First-principles data

formula, space group, method, remark, result
Zr₄Sb₃, "I4̄3d, No. 220", r²SCAN, -, unit cell volume (28 atoms) 645.1 Å³
Ca₂YCd₂, "P4/mbm, No. 127", r²SCAN, -, cell volume V 303.8 Å³; number of atoms in the cell 10
MnPd₂, "C2/m, No. 12", PBEsol, not the ground state, unit cell volume (Z = 4) 172.8 Å³
Ti2Co2Cu2GaAl, P-4m2, SOGGA, -, unit-cell volume 99.54 Å³; number of atoms in the cell 8
NaAsS₂, "C2/c, No. 15", PBEsol, -, cell volume 348.6 Å³; number of atoms in the cell 16; volume per atom 21.79 Å³
IrCuAs₂I₂, "P2₁/c, No. 14", LDA, -, unit cell volume 249.0 Å³; number of formula units Z 2
YbCo₂Ge₂, "I4/mmm, No. 139", r²SCAN, -, volume of the conventional unit cell (Z = 2) 155.4 Å³
TiGeSi₂O₈, "Immm, No. 71", r²SCAN, -, volume of the conventional unit cell 212.2 Å³; number of atoms in the cell 24; volume per atom 8.842 Å³